First-principles data

Ba2CuTeO6 [I4/mmm], at 300 K / r2SCAN meta-GGA / κ_L 3.8 W/m-K / κ_L (isotopically pure) 3.8 W/m-K / polycrystalline lattice thermal conductivity (100 nm grain size) 3.1 W/m-K / thermal diffusivity α (lattice only) 1.5 mm²/s / volumetric heat capacity at constant volume 2.51 MJ/(m³ K) / anharmonic phonon linewidth as a percentage of phonon frequency (weighted by heat capacity) 3.0
O3-sodium chromite / r2SCAN+U / hole eff. mass (ab plane) 3.5 mₑ / c-axis hole effective mass 4.5 mₑ
VMnIr6 [P4/mmm, tetragonal] / r2SCAN meta-GGA / ratio of absorption cross-section to particle volume for a small sphere suspended in water at wavelengths of 400 to 700 nm 6.7 μm²/μm³ / ratio of absorption cross-section to particle volume for a small sphere suspended in water at wavelengths of 700 to 1350 nm 2.8 μm²/μm³
ordered Mg0.5Zn0.5Te0.5Se0.5 [P3m1, trigonal] / r2SCAN meta-GGA / mean atomic volume 27.6 Å3/atom